Calculations on PdPtTe$_3$ [R-3] with r²SCAN+rVV10 yield a CIELAB lightness L* of 79, an a* of -3, a yellowness (b*) of -2 and a chroma (C*$_{ab}$) of 3. With r2SCAN meta-GGA, we obtain for Zr2ZnAs [P21/m] a CIELAB lightness L* of 73, an a* of 1, a yellowness (b*) of 1 and a chroma (C*$_{ab}$) of 2. With r2SCAN meta-GGA, we obtain for Ca$_3$Rh$_3$Zn [Cmcm] a CIELAB lightness L* of 78, an a* of 0.00, a yellowness (b*) of 2 and a chroma (C*$_{ab}$) of 2. Calculations on LaPd$_2$Al$_2$ [I4/mmm] with r2SCAN meta-GGA yield a CIELAB lightness L* of 83, an a* of -1, a yellowness (b*) of 17 and a chroma (C*$_{ab}$) of 17.